Simulation summary

[DFT-r2SCAN] B2 InRh, at 300 K: force from third-order IFCs as % of that from second-order IFCs at classical thermal displacements = 18, four-phonon percentage of the total scattering rate of heat-carrying phonons = 15, 100 × κC/(κP + κC) = 1
[r2SCAN+rVV10] Rb3BiU3Se8 [R-3m]: number of electrons in occupied 5f states per U atom = 3.0, occupied U 5f band center relative to the Fermi level = -0.78 eV, number of electrons in occupied 4p states per Se atom = 4.6, occupied Se 4p band center relative to the Fermi level = -3.23 eV
[r2SCAN+rVV10] strontium beryllium nitride (SrBe2N2) [I4/mcm]: G-modulus = 77 GPa, E-modulus = 189 GPa
[DFT-r2SCAN] intermetallic RhPdCu [P4/nmm]: 4d-projected local density of states at the Fermi level per eV per rhodium atom = 1.70, 4d-projected local density of states at the Fermi level per eV per palladium atom = 0.83, 3d-projected local density of states at the Fermi level per eV per copper atom = 0.40
[DFT-r2SCAN] crystalline TaN on a-Al2O3, interfacial oxygen 4.5 nm⁻² (remark: a learned potential made the glass; this method failed its lab check): effective work function = 5.671 eV
[r2SCAN+rVV10] Bi3AsSe3 [P21/m]: ρ_calc = 7.49 g/cc, formation energy ΔEcp relative to the most competing phases = 59 meV/atom, cohesive energy (E_coh) = 2.95 eV atom⁻¹
[DFT-r2SCAN] AlTi4PN2 [P-6m2]: CIELAB lightness = 78, a* coordinate in CIELAB color space = -2, b* = -1, C*ab = 2
[DFT-r2SCAN] sodium lithium fluoride (NaLi5F6) [C2/m]: mean Bader charge on sodium atoms = 0.88 e, mean Bader charge on lithium atoms = 0.91 e, mean Bader charge on fluorine atoms = -0.91 e
[DFT-r2SCAN] yttrium sulfide (Y3S4) [I4/mmm]: signed spin polarisation of the current (majority +, minority −) = 0.00 %, minimum plasma frequency over all directions = 3.01 eV, plasma frequency maximized over polarization directions = 4.04 eV, ρ0λ = 26.8 10⁻¹⁶ Ω m², resistivity–mean free path product along the most favorable axis = 24.0 10⁻¹⁶ Ω m², resistivity scaling figure of merit ρ0 × λ (worst axis) = 35.2 10⁻¹⁶ Ω m²
[DFT-r2SCAN] Zr2PdSi2 [C2/m]: average volume per atom = 17.0 Å³ per atom
[PET-OMAD-S (machine-learned potential)] magnesium tin phosphide (MgSnP2) [I-42d]: bulk modulus B0 = 58 GPa
[r2SCAN+rVV10] a-Ag5Sb39Se56 (at.%) (remark: a learned potential made the glass): density d = 5.41 g/cc